First-principles data

WC predicts that Fe3GaO (space group Pm-3m) (remark: another spin order may be lower) has a magnetic moment per formula unit of 5.23 μB. r²SCAN gives Yb5Ge3 (space group P63/mcm) (remark: the magnetic order is undecided) a magnetic moment of 1.74 μB per formula unit. r2SCAN+U predicts that Ba2Cu2AlF11 (space group P32) has a net magnetic moment of 0.00 μB/formula unit. r²SCAN predicts that ZrFe2Pd8 (space group C2/m) has a magnetic moment per formula unit of 7.57 μB. r²SCAN gives Nb5N4 (space group P31m) a magnetic moment per formula unit of 0.00 μB. r²SCAN predicts that UNi5 (space group F-43m) has a net magnetisation per formula unit of 0.11 μ_B. r²SCAN gives Gd3AlCrS7 (space group P1) a net magnetisation per formula unit of 7.00 μ_B. optB86b-vdW gives V4SiSe8 (space group F-43m) (remark: other calculations of this phase find no net moment) a net magnetic moment of 6.68 μB/formula unit.